Computed values

ordered Ge0.4375Si0.5625 (P1), (120) slab, Ge4Si4-terminated, with Ge3Si5 beneath, from the bulk band edges / r2SCAN / surface electron affinity (EA) 4.26 eV